DFT results

At the r²SCAN+rVV10 with HSE06 band edges level, P21/m Bi2In4S9(100) on Fd-3m Si(110) shows an Ev(Bi2In4S9) - Ev(Si) of -2.08 eV and an Ec(Bi2In4S9) - Ec(Si) of -0.893 eV.

According to r²SCAN+rVV10 with HSE06 band edges, Fm-3m MgS(100) on I4mm BaSrTi2O6(110) [perovskite (100)] has an Ev(MgS) - Ev(BaSrTi2O6) of 1.58 eV and an Ec(MgS) - Ec(BaSrTi2O6) of 2.11 eV.

According to r²SCAN+rVV10 with HSE06 band edges, C2/c Ta2O5(100) on P42/mnm SnO2(101) has an Ev(Ta2O5) - Ev(SnO2) of -0.01 eV and an Ec(Ta2O5) - Ec(SnO2) of 1.82 eV.

According to r²SCAN+rVV10 with HSE06 band edges, I4/mmm Nd2O2Te(101) on I4/mmm Dy2O2Te(101), fit 2 (remark: 4f levels left out) has an Ev(Nd2O2Te) - Ev(Dy2O2Te) of -0.0662 eV and an Ec(Nd2O2Te) - Ec(Dy2O2Te) of 0.439 eV.

At the r²SCAN+rVV10 with HSE06 band edges level, Fm-3m LaP(100) on Ibam SiS2(010) shows an Ev(LaP) - Ev(SiS2) of 2.77 eV and an Ec(LaP) - Ec(SiS2) of -1.03 eV.

According to r²SCAN+rVV10 with HSE06 band edges, cubic Si(100) with a cubic Rb2S(111) overlayer, coincidence cell 3 has an Ev(Rb2S) - Ev(Si) of -1.82 eV and an Ec(Rb2S) - Ec(Si) of 0.0268 eV.

At the r²SCAN+rVV10 with HSE06 band edges level, tetragonal SrS2(100) with a tetragonal CdAs2(100) overlayer shows an Ev(CdAs2) - Ev(SrS2) of 0.20 eV and an Ec(CdAs2) - Ec(SrS2) of -1.27 eV.

At the r²SCAN+rVV10 with HSE06 band edges level, rhombohedral BaGeF6(11-20) with a cubic CaO(100) overlayer shows an Ev(CaO) - Ev(BaGeF6) of 4.52 eV and an Ec(CaO) - Ec(BaGeF6) of 1.28 eV.

At the hybrid DFT (HSE06) level, I-42d AgInS2(103) on I-42d AgGaSe2(103), fit 4 (remark: not checked against measurements) shows an Ev(AgInS2) - Ev(AgGaSe2) of -0.32 eV and an Ec(AgInS2) - Ec(AgGaSe2) of -0.26 eV.

According to r²SCAN+rVV10 with HSE06 band edges, orthorhombic GeS(001) with a tetragonal CdZnTe2(100) [zincblende (110)] overlayer has an Ev(CdZnTe2) - Ev(GeS) of -0.09 eV and an Ec(CdZnTe2) - Ec(GeS) of -0.25 eV.

According to r²SCAN+rVV10 with HSE06 band edges, tetragonal MgF2(110) with a cubic CdS(110) overlayer has an Ev(CdS) - Ev(MgF2) of 4.97 eV and an Ec(CdS) - Ec(MgF2) of -2.55 eV.

At the r²SCAN+rVV10 with HSE06 band edges level, monoclinic HfO2(10-1) with a hexagonal Li3P(10-11) overlayer shows an Ev(Li3P) - Ev(HfO2) of 3.11 eV and an Ec(Li3P) - Ec(HfO2) of -1.27 eV.

According to r²SCAN+rVV10 with HSE06 band edges, Cmc21 Ca3Ti2O7(100) on P-4m2 AlGaAs2(001) [zincblende (100)] has an Ev(Ca3Ti2O7) - Ev(AlGaAs2) of -2.95 eV.

At the r²SCAN+rVV10 with HSE06 band edges level, tetragonal ZnSnSb2(110) with an orthorhombic MgTi2O5(001) overlayer shows an Ev(MgTi2O5) - Ev(ZnSnSb2) of -3.66 eV and an Ec(MgTi2O5) - Ec(ZnSnSb2) of 0.43 eV.

At the r²SCAN+rVV10 with HSE06 band edges level, orthorhombic Te2SO7(010) with a monoclinic XeF3(010) overlayer shows an Ev(XeF3) - Ev(Te2SO7) of -0.145 eV and an Ec(XeF3) - Ec(Te2SO7) of -0.739 eV.

At the r²SCAN+rVV10 with HSE06 band edges level, cubic CeO2(111) with a cubic CaTe(100) overlayer shows an Ev(CaTe) - Ev(CeO2) of 2.77 eV and an Ec(CaTe) - Ec(CeO2) of 1.31 eV.

According to r²SCAN+rVV10 with HSE06 band edges, Pm-3m BaZrO3(100) on Fd-3m ZnCr2O4(100) has an Ev(BaZrO3) - Ev(ZnCr2O4) of 0.856 eV and an Ec(BaZrO3) - Ec(ZnCr2O4) of 1.28 eV.

At the r²SCAN+rVV10 with HSE06 band edges level, tetragonal Si3Ge(112) [diamond structure (110)] with a rhombohedral Bi2Te2Se(0001) overlayer shows an Ev(Bi2Te2Se) - Ev(Si3Ge) of -0.356 eV and an Ec(Bi2Te2Se) - Ec(Si3Ge) of -0.884 eV.

According to r²SCAN+rVV10 with HSE06 band edges, monoclinic ScNbO4(010) with a tetragonal SrO2(001) overlayer has an Ev(SrO2) - Ev(ScNbO4) of 1.23 eV and an Ec(SrO2) - Ec(ScNbO4) of 0.798 eV.

At the r²SCAN+rVV10 with HSE06 band edges level, cubic CrN(100) with a tetragonal Cu2CdSnTe4(103) overlayer shows an Ev(Cu2CdSnTe4) - Ev(CrN) of 0.70 eV and an Ec(Cu2CdSnTe4) - Ec(CrN) of -0.40 eV.

According to r²SCAN+rVV10 with HSE06 band edges, cubic SrS(100) with a hexagonal InGaO3(11-20) overlayer has an Ev(InGaO3) - Ev(SrS) of -0.931 eV and an Ec(InGaO3) - Ec(SrS) of -1.05 eV.

At the r²SCAN+rVV10 with HSE06 band edges level, cubic InP(100) with a tetragonal Ba4Sb2O(001) overlayer shows an Ev(Ba4Sb2O) - Ev(InP) of 0.71 eV and an Ec(Ba4Sb2O) - Ec(InP) of 0.29 eV.

At the r²SCAN+rVV10 with HSE06 band edges level, orthorhombic AlGaN2(100) [wurtzite (11-20)] with an orthorhombic MgSiN2(010) overlayer, coincidence cell 3 shows an Ev(MgSiN2) - Ev(AlGaN2) of -0.473 eV and an Ec(MgSiN2) - Ec(AlGaN2) of 0.726 eV.

At the r²SCAN+rVV10 with HSE06 band edges level, Fd-3m MgAl2O4(111) on Cm ScAl3N4(010) [wurtzite (11-20)] shows an Ev(MgAl2O4) - Ev(ScAl3N4) of -0.94 eV and an Ec(MgAl2O4) - Ec(ScAl3N4) of 1.29 eV.

At the r²SCAN+rVV10 with HSE06 band edges level, tetragonal TaBO4(100) with a cubic Li2O(111) overlayer shows an Ev(Li2O) - Ev(TaBO4) of -0.614 eV and an Ec(Li2O) - Ec(TaBO4) of 0.759 eV.

According to r²SCAN+rVV10 with HSE06 band edges, cubic BaO(100) with a monoclinic Lu2Si2O7(110) overlayer has an Ev(Lu2Si2O7) - Ev(BaO) of -1.11 eV and an Ec(Lu2Si2O7) - Ec(BaO) of 2.39 eV.

At the r²SCAN+rVV10 with HSE06 band edges level, tetragonal Cu2CdGeTe4(001) with a trigonal Mg3Sb2(01-11) overlayer, coincidence cell 2 shows an Ev(Mg3Sb2) - Ev(Cu2CdGeTe4) of -0.419 eV and an Ec(Mg3Sb2) - Ec(Cu2CdGeTe4) of -0.427 eV.

At the r²SCAN+rVV10 with HSE06 band edges level, rhombohedral KLaO2(10-14) with an orthorhombic BaSiN2(010) overlayer shows an Ev(BaSiN2) - Ev(KLaO2) of 2.08 eV and an Ec(BaSiN2) - Ec(KLaO2) of 1.08 eV.

According to r²SCAN+rVV10 with HSE06 band edges, monoclinic InNbO4(110) with a rhombohedral RbTmO2(10-14) overlayer (remark: 4f levels left out) has an Ev(RbTmO2) - Ev(InNbO4) of 1.24 eV and an Ec(RbTmO2) - Ec(InNbO4) of 1.49 eV.

According to r²SCAN+rVV10 with HSE06 band edges, tetragonal Ba2ZrO4(001) with a cubic PbSe(100) overlayer has an Ev(PbSe) - Ev(Ba2ZrO4) of 2.79 eV and an Ec(PbSe) - Ec(Ba2ZrO4) of -1.51 eV.

According to r²SCAN+rVV10 with HSE06 band edges, orthorhombic ScAlN2(010) [wurtzite (10-10)] with a cubic InP(110) overlayer has an Ev(InP) - Ev(ScAlN2) of 1.17 eV and an Ec(InP) - Ec(ScAlN2) of -1.66 eV.

At the r²SCAN+rVV10 with HSE06 band edges level, tetragonal HfGeO4(112) with a hexagonal MoTe2(0001) overlayer shows an Ev(MoTe2) - Ev(HfGeO4) of 2.98 eV and an Ec(MoTe2) - Ec(HfGeO4) of -2.06 eV.